Computed values

Calculations on tetragonal In2 La1 Mg1 Zn1 (space group I-4m2, #119) with r2SCAN+rVV10 yield a volume of the conventional unit cell of 243.9 Å³, a number of atoms in the cell of 10 and a volume per atom of 24.39 Å³.
Calculations on orthorhombic Nb1 O5 Ta1 (space group Cmcm, #63) with rSCAN yield a unit cell volume of 526.2 Å³, a number of formula units Z of 4 and a volume per atom of 18.79 Å³.
Calculations on bcc Fe (space group Im-3m, #229) with LDA yield a unit cell volume (2 atoms) of 20.80 Å³.
With r2SCAN+rVV10, we obtain for tetragonal Ca2 N2 Zn1 (space group I4/mmm, #139) a unit-cell volume of 157.8 Å³ and a number of formula units Z of 2.
With PBEsol, we obtain for cubic Ir1 Nb3 (space group Pm-3n, #223) a unit cell volume of 133.2 Å³, a number of formula units Z of 2 and a volume per atom of 16.65 Å³.
With PET-OMAD-S (machine-learned potential), we obtain for SrPdP (space group I41md) a unit cell volume of 253.6 Å³ and a number of formula units Z of 4.
Calculations on BaSrO2 (space group P4/mmm) with HSE06 yield a cell volume of 77.07 Å³, a number of atoms in the cell of 4 and a volume per atom of 19.27 Å³.
Calculations on monoclinic O6 Sr3 Tc1 (space group P2₁/c, #14) with r2SCAN yield a unit cell volume of 291.6 Å³, a number of formula units Z of 2 and a volume per atom of 14.58 Å³.
Calculations on CSi2O6 (space group C2) with MACE-MPA-0+D3(BJ) (machine-learned potential) yield a unit-cell volume (18 atoms) of 188.2 Å³ and a volume per atom of 10.46 Å³.
Calculations on orthorhombic Nb1 O5 V1 (space group Pmn2₁, #31) with r2SCAN yield a conventional cell volume (Z = 2) of 183.5 Å³ and a volume per atom of 13.11 Å³.
Calculations on RbBe2F5 (space group R3) with r2SCAN yield a cell volume V (hexagonal axes, 48 atoms) of 678.2 Å³ and a volume per atom of 14.13 Å³.
With r2SCAN, we obtain for orthorhombic Cu2 La1 V2 (space group Pmmm, #47) a cell volume V (Z = 3) of 276.6 Å³.
Calculations on monoclinic As1 Li1 Mo2 S3 (space group Pm, #6) with r2SCAN+rVV10 yield a conventional cell volume of 131.9 Å³ and a number of formula units Z of 1.
With PBE, we obtain for CuPt-ordered Ga₂PAs (space group R3m, #160) a volume of the unit cell (hexagonal axes) of 267.0 Å³ and a number of formula units Z of 3.
Calculations on hexagonal As2 Mn3 Ni3 Sb1 (space group P-62m, #189) with r2SCAN yield a unit cell volume (9 atoms) of 132.0 Å³.
Calculations on tetragonal Ga1 Lu1 N1 Y2 (space group P4/mmm, #123) with PBEsol yield a unit-cell volume of 100.3 Å³ and a number of atoms in the cell of 5.